DFT results

CuMoO4 (P-1); HSE06; ion-clamped dielectric constant: 4.70; optical refractive index: 2.17; optical anisotropy Δn: 0.231; normal-incidence reflectivity from ε∞: 0.136; αe: 9.52 Å³ per formula unit
BeMgO4Zn2 (I-42m, no. 121); HSE06; ion-clamped dielectric constant: 3.30; optical refractive index: 1.82; optical anisotropy Δn: 0.007; normal-incidence reflectivity from ε∞: 0.084; αe: 8.57 Å³ per formula unit
Gd5Lu3O12 (I2_12_12_1, no. 24); HSE06; ion-clamped dielectric constant: 3.71; optical refractive index: 1.93; optical anisotropy Δn: 0.001; normal-incidence reflectivity from ε∞: 0.100; αe: 34.1 Å³ per formula unit
I3Y (R-3, no. 148); HSE06; ion-clamped dielectric constant: 4.02; optical refractive index: 2.00; optical anisotropy Δn: 0.092; normal-incidence reflectivity from ε∞: 0.112; αe: 20.2 Å³ per formula unit
PbEr2S4 (Pnma); r2SCAN; ion-clamped dielectric constant: 7.09; optical refractive index: 2.66; optical anisotropy Δn: 0.032; normal-incidence reflectivity from ε∞: 0.206; αe: 27.0 Å³ per formula unit; frequency of the highest polar LO mode: 342 cm⁻¹
Pr2Br5 (P21/m); r2SCAN+rVV10 and PBEsol; ion-clamped dielectric constant: 6.75; phonon contribution to the static permittivity: 3.43; optical refractive index: 2.60; optical anisotropy Δn: 0.560; normal-incidence reflectivity from ε∞: 0.197; αe: 34.2 Å³ per formula unit
LiNb3O8 (P2_1/c, no. 14); HSEsol; ion-clamped dielectric constant: 4.83
PbTe2 (Pa-3, no. 205); r2SCAN and r2SCAN+rVV10; ion-clamped dielectric constant: 13.8; phonon contribution to the static permittivity: 11.8; optical refractive index: 3.71; optical anisotropy Δn: 0.000; normal-incidence reflectivity from ε∞: 0.332; αe: 21.9 Å³ per formula unit